DFT results

Within r²SCAN, V₂CdCs₂O₆Cl₂ (Cm) is found to have an EFG V_zz (V) of -3.40 ×10²¹ V/m², an EFG asymmetry parameter η at the V site of 0.97, a V quadrupolar coupling constant C_Q (absolute value) of 4.28 MHz and a position of the highest-frequency peak in the vanadium NQR spectrum of 0.824 MHz.